Computed values

| Crystal | Space group | Theory | Result |
|---|---|---|---|
| Cs5AuAsP | R3m | DFT-r2SCAN | cell volume V (hexagonal axes) 944.1 Å³; number of formula units Z 3 |
| In4AlPBi4 | Imm2 | PET-OMAD-S (machine-learned potential) | conventional cell volume 670.6 Å³; number of formula units Z 2 |